1. Sn4Te3Se (Cmmm): r²SCAN+rVV10 localized surface plasmon resonance quality factor −ε1/ε2 at 633 nm 0.27, percentage of solar radiation absorbed by an opaque slab 32 %, luminous transmittance of a 10 nm thick film 10 %, hyperbolic window width 0.00 eV, interband ε2 averaged over 800–2500 nm 40
2. Sc3CuC2 (P63/mmc): DFT (r2SCAN) localized surface plasmon resonance quality factor −ε1/ε2 at 633 nm 0.13, percentage of solar radiation absorbed by an opaque slab 43 %, luminous transmittance of a 10 nm thick film 20 %, hyperbolic window width 0.00 eV, interband ε2 averaged over 800–2500 nm 20